{"compound": "CaY₃CO₃", "space_group": "Pm3̄m", "method": "r2SCAN, for the best-conducting or the mean polarisation", "energy of the lowest plasmon for the best-conducting or the mean polarisation [eV]": 1.61}
{"compound": "CaLa₂Pd₉", "space_group": "R3̄m", "method": "r2SCAN", "plasma frequency [eV]": 2.73, "rms Fermi velocity [×10⁵ m/s]": 3.50, "resistivity times mean free path [×10⁻¹⁶ Ω m²]": 25.6, "lowest plasma frequency [eV]": 1.49, "highest plasma frequency [eV]": 3.17, "resistivity times mean free path along best axis [×10⁻¹⁶ Ω m²]": 19.4}
{"compound": "CdGaAsS (112̄0)", "space_group": "R3m", "method": "r2SCAN", "surface energy [J/m²]": 0.54}
{"compound": "Sr₂PdTiO₆", "space_group": "I4/m", "system": "electrons in the conduction band", "method": "HSE06 + SOC", "highest power factor over relaxation time (300 K) [×10¹⁰ W/(m K² s)]": 25, "highest power factor over relaxation time (600 K) [×10¹⁰ W/(m K² s)]": 61, "highest power factor over relaxation time (900 K) [×10¹⁰ W/(m K² s)]": 93}
{"compound": "SrPrCuSe2S", "space_group": "Cmcm", "method": "r2SCAN", "electron mass (along a) [m_e]": 0.35, "electron mass (along b) [m_e]": 0.87, "electron mass (along c) [m_e]": 0.97}
{"compound": "CsTl₂CdF₅", "space_group": "Immm", "method": "HSE06", "calculated least direct gap [eV]": 4.57, "calculated band gap with spin-orbit coupling [eV]": 4.42, "calculated least direct gap with spin-orbit coupling [eV]": 4.42}
{"compound": "C₁₅H₁₀AgN₅O₄", "space_group": "P2₁", "method": "r2SCAN+rVV10", "energy above hull [meV/atom]": 354, "cohesive energy [eV/atom]": 5.15, "density [g/cm³]": 1.97}
{"compound": "CsLiAc₂S₄", "space_group": "Cmcm", "method": "HSE06", "calculated band gap [eV]": 3.06}
{"compound": "YFeGa5", "space_group": "P4/mmm", "method": "r2SCAN", "shear modulus [GPa]": 57.1, "Young's modulus [GPa]": 140, "Poisson ratio": 0.22, "density [g/cm³]": 6.71, "hydrostatic bulk modulus [GPa]": 83.9, "universal anisotropy index": 0.12}
{"compound": "A15 Mo₃Al", "system": "point defect Pb_Al, sublattice concentration 1/8", "method": "r2SCAN-L", "density of states within about 0.4 eV of the Fermi level [states/eV per atom]": 0.481}
{"compound": "strontium tellurite (SrTeO₃)", "space_group": "P2₁/c", "system": "evaluated at temperature T = 300 K", "method": "r2SCAN", "frequency below which heat is carried (50%) [cm-1]": 41, "frequency below which heat is carried (90%) [cm-1]": 117}
{"compound": "Mg₂Ni₂Si₃", "space_group": "C2/m", "system": "+2% strain along [100], no Poisson relaxation", "method": "r2SCAN", "mean distance to the nearest neighbour [Å]": 2.392, "shortest distance from Mg to its first shell of neighbours [Å]": 2.598, "longest distance from Mg to its first shell of neighbours [Å]": 3.117}
{"compound": "cubic Laves phase lanthanum dialuminide", "method": "r2SCAN", "absorption of a small sphere in water (400 to 700 nm) [μm²/μm³]": 13, "absorption of a small sphere in water (700 to 1350 nm) [μm²/μm³]": 4.0}
{"compound": "Ca₃YS₄", "space_group": "Pmmm", "method": "r2SCAN", "field gradient Vzz (Y) [×10²¹ V/m²]": 1.99, "field gradient's asymmetry (Y)": 0.05}
{"compound": "SrCaCdGa", "space_group": "F4̄3m", "method": "HSEsol", "elastic constant C44 [GPa]": 32.89, "Poisson's ratio (Hill average)": 0.248, "longitudinal speed of sound in a polycrystal [km/s]": 3.692, "transverse speed of sound in a polycrystal [km/s]": 2.138, "elastic Debye temperature [K]": 232.9}
{"compound": "CrCoPt6", "space_group": "P4mm", "method": "MACE-MPA-0 (machine-learned potential)", "volume [Å³ per atom]": 14.9}